DFT results

r2SCAN with HSE06 band edges gives an Y vacancy defect in YScO3 (yttrium scandate) (P63cm, #185) (4b site at fractional coordinates 1/3, 2/3, 0.04, optimal growth conditions for forming this defect) a formation energy with Fermi level at valence band top (charge +3) of 4.20 eV, a formation energy with Fermi level at valence band top (charge +2) of 4.50 eV, a formation energy with Fermi level at valence band top (charge +1) of 5.27 eV, a formation energy with Fermi level at valence band top (charge 0) of 6.78 eV, a formation energy with Fermi level at valence band top (charge -1) of 8.54 eV and a formation energy with Fermi level at valence band top (charge -2) of 9.29 eV.
r2SCAN+U gives MnAl2TeO8 (Cmmm) an isochoric specific heat at 298 K of 0.547 J/(g K).
r2SCAN predicts that Ba4Lu6O13 (Iba2) has a density of 7.88 g/cm³, an energy above competing phases of 64 meV/atom and a cohesive energy of 6.54 eV/atom.
r2SCAN gives TlSrIO6 (P312, #149) a field gradient Vzz (I) of 1.48 ×10²¹ V/m², a field gradient's asymmetry (I) of 0.00, a quadrupole coupling size (I) of 24.6 MHz, a highest NQR line (I) of 7.38 MHz, a field gradient Vzz (O) of 13.8 ×10²¹ V/m² and a field gradient's asymmetry (O) of 0.58.
r2SCAN gives Sc5Ga2Bi2 (Cmce, #64) a field gradient Vzz (Ga) of 5.05 ×10²¹ V/m², a field gradient's asymmetry (Ga) of 0.13, a quadrupole coupling size (Ga) of 20.9 MHz, a highest NQR line (Ga) of 10.5 MHz, a field gradient Vzz (Bi) of 5.25 ×10²¹ V/m² and a field gradient's asymmetry (Bi) of 0.71.
PBEsol+D3(BJ) predicts that the (100) surface plane of GaB4As5 (Imm2, #44) (6.9 Å thick layer) has a surface ionization energy of 5.33 eV.
r2SCAN predicts that Zr2PtAl (Amm2, #38) has a colour CIELAB (L*) of 76, a colour CIELAB (a*) of 4, a colour CIELAB (b*) of 2 and a colour CIELAB (C*) of 5.
r2SCAN with HSE06 band edges gives a Bi vacancy defect in Aurivillius-phase strontium bismuth niobate (Cmc21, #36) a unpaired electrons (charge +3) of 0.00, a unpaired electrons (charge +2) of 1, a unpaired electrons (charge +1) of 2 and a unpaired electrons (charge -3) of 0.00.
HSE06 predicts that Zn replacing In in Mg3Au2In (Pmc21, #26) (1 in every 4 substituted) has a density of states within about 0.4 eV of the Fermi level of 0.251 states/eV per atom.
r2SCAN+rVV10 gives Na2RaSnS4 (I-42m, #121) a distance to the next valence band of 0.17 eV.
MN12-SX gives wurtzite BeO (P63mc) (-2% biaxial strain in the (10-10) plane) a calculated band gap of 9.88 eV. In experiments on unstrained BeO (P63mc), the band gap is 10.6 eV.
r2SCAN+rVV10 gives amorphous Se-Ge-S (9 at.% Ge and 8 at.% S, balance Se) (remark: a learned potential made the glass; its conductivities tend to be high) a Cahill-Pohl minimum thermal conductivity at 300 K of 0.23 W/(m K), a Cahill-Pohl minimum thermal conductivity at high temperature of 0.23 W/(m K), a longitudinal speed of sound of 1.97 km/s and a transverse speed of sound of 1.04 km/s.
r2SCAN gives Pd13Pt2 (P-1, #2) a states at the Fermi level of 1.33 per eV per atom.
PBEsol gives In2Ga2PAs3 (R3m, #160) (+3% biaxial (10-10) strain at constant perpendicular cell length) an energy relative to the unstrained cell of 19.62 meV/atom and a mean in-plane stress, positive in tension of 3.971 GPa.
r2SCAN gives Mn4CoGaN2 (P-6m2, #187) an elastic constant (C11) of 196 GPa, an elastic constant (C12) of 59.1 GPa, an elastic constant (C13) of 51.0 GPa, an elastic constant (C33) of 235 GPa and an elastic constant (C44) of 78.5 GPa.
HSE06 predicts that Ba3Si6O9N4 (P3) has a calculated band gap of 6.05 eV.
r2SCAN+U gives FeAl2TeO8 (Cmmm, #65) (T = 600 K) a frequency below which heat is carried in 100 nm grains (50%) of 166 cm-1 and a frequency below which heat is carried in 100 nm grains (90%) of 431 cm-1.
r2SCAN+rVV10 gives SrSeS2 (C2/c) a calculated band gap of 0.93 eV.
r2SCAN+rVV10 predicts that I-4 Ti3Ge(110) on Fm-3m Au(111) has a work of separation of 3.06 J/m², a shortest distance across of 2.72 Å and a contact potential of -1.53 eV.
r2SCAN predicts that ZrFeSb (F-43m, #216) (NSP calculation) has a formation energy of -0.30 eV per atom.
r2SCAN with HSE06 band edges gives a H interstitial in ZrCoBi (F-43m, #216) (at the chemical potential limit most favorable to the defect) (remark: further charges may be stable) a formation energy with Fermi level at valence band top (charge +1) of 0.43 eV and a formation energy with Fermi level at valence band top (charge -1) of 2.87 eV.
r2SCAN gives Dy2Te4SO14 (P-1, #2) a bulk over shear modulus of 1.92, a longitudinal sound speed of 3.92 km/s, a transverse sound speed of 2.18 km/s, a mean sound speed of 2.42 km/s, a Debye temperature of 297 K and a minimum lattice thermal conductivity of 0.78 W/(m K).
PBEsol predicts that Ba2SiGeO6 (P21, #4) has an elastic Debye temperature of 313.6 K and a hole mass (harmonic mean over directions) of 5.000 m_e.
r2SCAN+rVV10 predicts that Tl2In3At5 (C2/m, #12) has a field gradient Vzz (Tl) of -0.43 ×10²¹ V/m² and a field gradient's asymmetry (Tl) of 0.54.